DFT results

cubic perovskite BZO by diffusion Monte Carlo on cohesion (with LDA's fixed nodes, against r2SCAN) → DMC correction to the cohesive energy 0.08 eV atom⁻¹
Sr3AlO4F (I4/mcm, No. 140) by diffusion Monte Carlo on cohesion (with LDA's fixed nodes, against r2SCAN) → DMC correction to the cohesive energy -0.04 eV atom⁻¹